Simulation summary

[r2SCAN] KMg4(BO3)3 (P2/c): volume of the unit cell (34 atoms) = 459.0 Å³
[r2SCAN+rVV10] Ag₂GeS₃ (Cmc2₁): unit-cell volume = 526.6 Å³, number of atoms in the cell = 24
[r2SCAN+D3] Ba₂O₁₅P₅Rb (Pc): unit-cell volume (46 atoms) = 684.5 Å³
[r2SCAN+rVV10] As₅Br₄Ga₅H₅I (Cm): unit cell volume = 916.4 Å³, number of formula units Z = 2, volume per atom = 22.91 Å³
[r2SCAN] CoGeOs₂ (F-43m) (remark: doubtful): unit cell volume (16 atoms) = 220.5 Å³
[MACE-MPA-0+D3(BJ) (machine-learned potential)] K2Ag2ZrSe4 (C2/m): volume of the conventional unit cell = 442.6 Å³, number of atoms in the cell = 18
[vdW-DF2] CuMo₂Rh (P4/mmm): unit-cell volume (Z = 1) = 61.74 Å³
[r2SCAN] Au₂BaSnZn (I-4m2): cell volume (Z = 2) = 246.7 Å³
[SevenNet-l3i5 (machine-learned potential)] ferroelectric lithium tantalate: conventional cell volume (hexagonal axes, Z = 6) = 327.4 Å³
[PBE] GaInP₂ (P3m1): cell volume = 94.76 Å³, number of formula units Z = 1
[r2SCAN] Fe₅GaGe₂ (I4/mmm): unit cell volume (16 atoms) = 205.8 Å³, volume per atom = 12.86 Å³
[PBEsol] CePdP (P63/mmc): unit-cell volume = 115.6 Å³, number of atoms in the cell = 6, volume per atom = 19.26 Å³
[r2SCAN] AgSnY (P6₃mc): volume of the unit cell (6 atoms) = 142.7 Å³
[PBEsol] diindium pentatelluride (I4/m): conventional cell volume (14 atoms) = 462.3 Å³
[r2SCAN] Ge₇Li₄O₁₆ (R-3m): unit-cell volume (hexagonal axes) = 809.2 Å³, number of formula units Z = 3, volume per atom = 9.990 Å³
[r2SCAN] PbSiGe2 (Pmm2): volume of the conventional unit cell (4 atoms) = 104.6 Å³
[r2SCAN+U] Co₅Li₃O₈ (P2/m): cell volume (Z = 1) = 135.2 Å³, volume per atom = 8.450 Å³
[PBEsol] AgSb₂Y (P4/nmm): unit-cell volume = 187.6 Å³, number of formula units Z = 2, volume per atom = 23.45 Å³
[PET-OMat-S+D3(BJ) (machine-learned potential)] As₃Ga₂In₃Sb₂ (R3m): unit cell volume (hexagonal axes) = 862.6 Å³, number of formula units Z = 3
[PBE] cubic potassium tetrahydroborate (F-43m) (remark: doubtful): cell volume = 295.4 Å³, number of formula units Z = 4, volume per atom = 12.31 Å³
[HSE06] PtNi7Ge4 (P-3m1): volume of the conventional unit cell (12 atoms) = 142.7 Å³
[r2SCAN0] CABB double perovskite: unit cell volume = 1453 Å³, number of formula units Z = 4
[r2SCAN+U] Cu₄FeLu₄Mn₃O₂₀Sc₄ (Cm): unit-cell volume (Z = 2) = 901.4 Å³
[PET-MAD-S 1.6 (machine-learned potential)] silver copper sulfide (Cmcm): unit-cell volume = 216.4 Å³, number of atoms in the cell = 12
[GFN1-xTB (tight binding)] GeSi₉Sn₂ (P3m1): unit cell volume (Z = 1) = 282.2 Å³
[r2SCAN] Hf4Ag2AlN2 (P63/mmc): unit cell volume (Z = 2) = 290.0 Å³
[r2SCAN] KCl2F (P4/mmm): unit-cell volume (Z = 1) = 97.63 Å³
[r2SCAN0] monoclinic tungsten dioxide (P2₁/c): unit cell volume = 131.3 Å³, number of atoms in the cell = 12
[PET-MAD-S 1.6 (machine-learned potential)] CTi₃ (Immm): volume of the conventional unit cell = 116.1 Å³, number of atoms in the cell = 8
[mBEEF] BaCoLaO₄ (I4mm): volume of the conventional unit cell = 201.6 Å³, number of atoms in the cell = 14
[PBEsol] Cd₂Mg₂SeTe₃ (P3m1): volume of the conventional unit cell = 255.8 Å³, number of formula units Z = 1
[r2SCAN+rVV10] Cs₂HgI₆Pd (I4/mmm): unit cell volume = 814.8 Å³, number of formula units Z = 2, volume per atom = 40.74 Å³